Simulation summary

At the DFT (PBEsol) level, the neutral point defect V_Si (site 6 of 8) in GeSi2 [P3m1] (simulation box of 36 atoms) shows an average outward relaxation of the first-neighbor shell around the defect of -0.362 Å and a largest host-atom relaxation distance of 0.719 Å. According to r2SCAN+rVV10, ilmenite-type NiMnO3 has a density of 5.83 g/cm^3, an energy above the lowest-energy combination of other phases of -59 meV atom⁻¹ and a crystal binding energy relative to isolated atoms of 5.19 eV per atom. According to r2SCAN+D3(BJ), a nanosheet of 1T-vanadium disulfide (1 layer thick) has a cleaving energy of 0.5 J/m^2. According to DFT (PBE), Al(HF2)3 [P6_322] has a density of 1.96 g/cm^3, an energy above the lowest-energy combination of other phases of -7 meV atom⁻¹ and a crystal binding energy relative to isolated atoms of 4.05 eV per atom.